Within r²SCAN, Hf3CoIrCuAl3 (space group P-6) is found to have a N(EF) of 0.21 per eV per atom.

PtPdV₆Si₄ (space group No. 6) (-2% uniaxial strain along [010]) was studied in HSE12s, where its calculated bandgap equals 0.00 eV.